Simulation summary

At the MACE-MPA-0 (machine-learned potential) level, Ge₃SnSi₂N₈ in No. 6 shows a unit-cell volume (14 atoms) of 176.5 Å³.
At the PET-OMAD-S (machine-learned potential) level, GaAlNAs in No. 187 shows a unit-cell volume (4 atoms) of 66.68 Å³.
According to r²SCAN, LiMg2TcN4 in Pc has a unit-cell volume (Z = 2) of 198.6 Å³.
According to r²SCAN, Cs₂NaCu₅Se₆ in No. 115 has a unit-cell volume (14 atoms) of 338.2 Å³ and a volume per atom of 24.16 Å³.
At the PBEsol level, WCu₆Ni in No. 123 shows a unit-cell volume of 95.03 Å³, a number of formula units Z of 1 and a volume per atom of 11.88 Å³.
At the PBE level, CrNbVN₃ in No. 189 shows a unit-cell volume of 120.8 Å³ and a number of formula units Z of 2.
At the r²SCAN level, Sr₅O₄ in No. 129 shows a unit-cell volume (72 atoms) of 1482 Å³ and a volume per atom of 20.59 Å³.
At the HSE06+D3 level, BaTe2O6 in Cmcm shows a unit-cell volume of 511.6 Å³ and a number of formula units Z of 4.
At the r²SCAN level, BeH(NH₂) in No. 24 shows a unit-cell volume (Z = 4) of 146.4 Å³.
At the r²SCAN level, LaGeSbO₆ in No. 149 shows a unit-cell volume of 119.4 Å³ and a number of formula units Z of 1.
At the SevenNet-l3i5 (machine-learned potential) level, D024 ZrPd₃ shows a unit-cell volume of 263.7 Å³ and a number of atoms in the cell of 16.
At the r²SCAN level, Cs₂NaLaP₂ in No. 115 shows a unit-cell volume (6 atoms) of 208.2 Å³.
According to SevenNet-0 (machine-learned potential), Ba₃SrCu₂O₄Se₂ in No. 107 has a unit-cell volume of 487.7 Å³ and a number of atoms in the cell of 24.
According to SevenNet-0 (machine-learned potential), Zr₂TiMoN₄ in No. 139 has a unit-cell volume of 178.9 Å³ and a number of formula units Z of 2.
At the r²SCAN level, Sr₂GeNAs in No. 11 shows a unit-cell volume of 236.6 Å³, a number of atoms in the cell of 10 and a volume per atom of 23.66 Å³.
According to r²SCAN+rVV10, K₂BeF₄ in No. 62 has a unit-cell volume of 390.6 Å³ and a number of formula units Z of 4.
At the r²SCAN+U level, CuPtF₄ in No. 2 shows a unit-cell volume (Z = 1) of 75.06 Å³.
At the PBEsol level, Mo5CrN6 in C2/m shows a unit-cell volume (24 atoms) of 231.9 Å³ and a volume per atom of 9.661 Å³.
At the PBEsol level, Al₄As₃P in No. 215 shows a unit-cell volume of 177.7 Å³ and a number of formula units Z of 1.
At the HSE06 level, Sn₂PbSi in No. 5 shows a unit-cell volume of 513.0 Å³ and a number of atoms in the cell of 16.
According to SevenNet-l3i5 (machine-learned potential), HfZrTi2O8 in C222 has a unit-cell volume of 315.2 Å³, a number of formula units Z of 2 and a volume per atom of 13.14 Å³.
According to PBEsol, Sn₃SiO₈ in No. 115 has a unit-cell volume of 304.5 Å³ and a number of formula units Z of 1.
According to LDA, B₂NP in No. 187 has a unit-cell volume (4 atoms) of 47.29 Å³ and a volume per atom of 11.82 Å³.
At the r²SCAN level, ScCa2BiO6 in R3 shows a unit-cell volume (hexagonal axes) of 396.7 Å³ and a number of formula units Z of 3.
At the r²SCAN level, Mo₂Ni₃Pt₄ in No. 12 shows a unit-cell volume of 245.9 Å³ and a number of formula units Z of 2.
According to r²SCAN, PtPd2Ag6 in C2/m has a unit-cell volume of 295.3 Å³ and a number of formula units Z of 2.
At the r²SCAN level, KCu₄Ge₂ in No. 166 shows a unit-cell volume (hexagonal axes) of 378.6 Å³ and a number of formula units Z of 3.
At the r²SCAN+rVV10 level, NbOBr₃ in No. 5 shows a unit-cell volume of 521.2 Å³ and a number of formula units Z of 4.
At the PBEsol level, KTlCu₄Nb₂S₈ in No. 6 shows a unit-cell volume of 359.8 Å³ and a number of formula units Z of 1.
According to r²SCAN, CuRhIrS4 in Imma has a unit-cell volume of 474.3 Å³, a number of atoms in the cell of 28 and a volume per atom of 16.94 Å³.
According to r²SCAN, PmAl₃ in No. 166 has a unit-cell volume (hexagonal axes, Z = 9) of 736.2 Å³.
At the PBEsol level, IrAu₅ in No. 12 shows a unit-cell volume of 197.8 Å³ and a number of formula units Z of 2.